Computed values

Compound, Symmetry, System, Theory, Remark, Drift mobility at 300 K [cm²/(V s)], Weighted mobility at 300 K [cm²/(V s)], Diffusion coefficient at 300 K [cm²/s], Momentum relaxation time at 300 K [fs], Acoustic branches share of resistance to nearest 5 percent, Conductivity mass at 300 K [m_e]
β-TeO3, -, holes, PBEsol on HSE06 bands, "At their thermal speed the carriers would travel less than 0.5 nm between collisions, so transport in bands, which the calculation assumes, doesn't hold", 4.0, 110, 0.10, 7.9, 15, 3.5
PdCaF4, I4/mcm, electrons, PBEsol on HSE06 bands, "The power factor isn't converged with the carriers' mesh of wavevectors; At their thermal speed the carriers would travel less than 0.5 nm between collisions, so transport in bands, which the calculation assumes, doesn't hold", 3.8, 27, 0.098, 4.3, 0.00, 2.0